DFT results

[WC] LaZnGa2 in P4/mmm: cell volume (Z = 1) = 84.64 Å³, volume per atom = 21.16 Å³
[r2SCANh] Cu2MgTiS2Se2 in Fmm2: unit cell volume = 676.0 Å³, number of atoms in the cell = 32, volume per atom = 21.13 Å³
[DFT-PBEsol] BaGeLi₂S₄ in I4̄2m: volume of the conventional unit cell = 348.8 Å³, number of formula units Z = 2
[DFT-PBE] Ge₂HfNbO₈ in I4̄m2: unit cell volume (Z = 2) = 285.0 Å³
[DFT-r2SCAN] Ni₄SiZn₃ in Im3̄m: unit cell volume (Z = 2) = 181.6 Å³
[DFT-PBEsol] PdPtS2 in Pmm2: volume of the unit cell = 146.7 Å³, number of formula units Z = 2
[SevenNet-l3i5 (machine-learned potential)] As₂Ga₃Sb in P3m1: unit cell volume (6 atoms) = 153.6 Å³, volume per atom = 25.61 Å³
[DFT-r2SCAN] Sc4IrGa12 in Im-3m: unit-cell volume = 576.0 Å³, number of formula units Z = 2
[r2SCAN+rVV10] Ba₂S₄SeV in P1̄: cell volume V (Z = 2) = 442.2 Å³, volume per atom = 27.64 Å³
[DFT-r2SCAN] O₈Sn₃Zr in I4̄2m: cell volume V = 274.6 Å³, number of formula units Z = 2, volume per atom = 11.44 Å³
[DFT-PBEsol] As₄B₃Sb in P4̄m2: unit-cell volume = 135.6 Å³, number of atoms in the cell = 8, volume per atom = 16.95 Å³
[r2SCAN+D3(BJ)] Sb₂Se₂Te in C2/m: unit cell volume (Z = 4) = 581.4 Å³